Formula & Space group & Theory & Result \\
\hline
tetragonal Ce$_2$Ti$_2$Ge$_2$N & I4/mmm & PBE & unit cell volume (Z = 2) 268.7 Å³ \\
w-BN & P63mc & LDA & unit cell volume 23.07 Å³; number of formula units Z 2 \\